Calculated properties

With hybrid DFT (HSE06), we obtain for HfZr2C2 (Immm) a softest optical mode frequency at q = 0 (negative if unstable) of 141.3 cm^-1.

With DFT (r2SCAN), we obtain for Cs2AuI (P4/mmm) a softest optical mode frequency at q = 0 (negative if unstable) of 36.35 cm^-1.

Calculations on Ta4Cr3 (P6/mmm) with HISS+SOC yield a softest optical mode frequency at q = 0 (negative if unstable) of 89.96 cm^-1.

With hybrid DFT (HSE06), we obtain for ordered Cd0.2Zn0.8S0.6Te0.4 (R3m) (-0.75% (11-20) biaxial strain) a softest optical mode frequency at q = 0 (negative if unstable) of 28.81 cm^-1.

With r²SCAN+D3(BJ), we obtain for Rb2CaMgSb2 (P-4m2) a softest optical mode frequency at q = 0 (negative if unstable) of 59.61 cm^-1, a mean electronic dielectric constant ε∞ of 6.041 and a zero-frequency electronic refractive index (directional average) of 2.458.

Calculations on MgH4O2Br2 (C2/m) (in the MgH4O2I2 lattice) with DFT (r2SCAN) yield a softest optical mode frequency at q = 0 (negative if unstable) of 13.49 cm^-1, a mean electronic dielectric constant ε∞ of 2.292 and a zero-frequency electronic refractive index (directional average) of 1.514.

With DFT (PBEsol), we obtain for Ba2IrCu (R3m) (pressurized to 2 GPa) a softest optical mode frequency at q = 0 (negative if unstable) of 61.55 cm^-1.

With DFT (PBEsol), we obtain for Zr2VAl3 (R-3m) (uniaxial [0001] strain of -1.2%) a softest optical mode frequency at q = 0 (negative if unstable) of 132.3 cm^-1.